Calculated properties

Within DFT (r2SCAN), Na$_{3}$O$_{4}$P (Pmn2$_{1}$) is found to have an effective mass of electrons of 0.53 m_0.

Within r2SCAN+rVV10, BaBeCeSe$_{4}$ (P2$_{1}$/m) is found to have a formation enthalpy of -1.75 eV/atom.

Cu$_{4}$HfPt (F$\bar{4}$3m) was studied in hybrid DFT (HSE06), where its theoretical bandgap energy equals 0.00 eV.

Within r2SCAN+rVV10, Ag$_{2}$BaS$_{4}$Zr (I222) is found to have a Zr-site V$_{zz}$ of 4.71 ×10²¹ V/m², a η$_{Q}$(Zr) of 0.26, an unsigned quadrupole coupling constant (QCC) of Zr of 20.1 MHz, a highest Zr NQR frequency of 5.94 MHz, a S-site V$_{zz}$ of 5.57 ×10²¹ V/m² and a η$_{Q}$(S) of 0.16.

Co$_{3}$Ga$_{2}$Ti (P4/mmm) was studied in DFT (r2SCAN), where its Ti-site V$_{zz}$ equals 2.53 ×10²¹ V/m², its η$_{Q}$(Ti) equals 0.00, its unsigned quadrupole coupling constant (QCC) of Ti equals 15.1 MHz, its highest Ti NQR frequency equals 3.23 MHz, its Ga-site V$_{zz}$ equals -2.20 ×10²¹ V/m² and its η$_{Q}$(Ga) equals 0.00.

NbO$_{2}$ (C2) was studied in DFT (r2SCAN), where its average phonon frequency of the Nb atoms equals 242 cm⁻¹ and its average phonon frequency of the O atoms equals 418 cm⁻¹.

Within hybrid DFT (HSE06), Ac$_{2}$Br$_{8}$Sn (C2/m) is found to have a theoretical smallest direct band-gap energy E$_{g}$,dir of 3.62 eV, a theoretical band gap with SOC of 3.30 eV and a theoretical direct band gap with SOC of 3.53 eV.

chalcopyrite AgInSe$_{2}$ (I$\bar{4}$2d) was studied in DFT (r2SCAN), where its magnetic moment equals 0.00 μ_B/atom.

Within r2SCAN+rVV10, CaTi$_{2}$O$_{4}$(001) deposited on Si$_{3}$Ge(210) [diamond structure (310)] is found to have a shortest nearest-neighbour distance across the interface of 1.79 Å and an interfacial dipole shift of -1.97 eV.

Within DFT (r2SCAN), Zr5Ga3 (P63/mcm) is found to have a volume per atom of 20.4 A^3/atom.

W on the Nb site in K$_{3}$NbSe$_{4}$ (Pnma) (optimal growth conditions for forming the defect) was studied in r2SCAN+rVV10 with HSE06 band edges, where its formation energy in the +1 charge state with the Fermi level at the valence band maximum equals -1.64 eV, its formation energy in the 0 charge state with the Fermi level at the valence band maximum equals 0.01 eV and its formation energy in the -1 charge state with the Fermi level at the valence band maximum equals 2.42 eV.

AuBa$_{4}$RhZn$_{2}$ (P$\bar{6}$m2) was studied in PBEsol + spin-orbit coupling, where its T$_{c}$ using a Morel–Anderson pseudopotential μ* of 0.10 equals 0.00 K and its T$_{c}$ using a Morel–Anderson pseudopotential μ* of 0.16 equals 0.00 K.